Simulation summary

Formula; Space group; Case; Theory; Cubic forces at classical thermal displacements percent of harmonic; Four phonon percent of heat carrying phonons scattering; Tunnelling percent of conductivity
SrGa2B2O7; Cmcm; at 300 K; r2SCAN; 14; 26; 15
Dy3NiGaS7; P63; at 600 K; r2SCAN; 26; 10; 25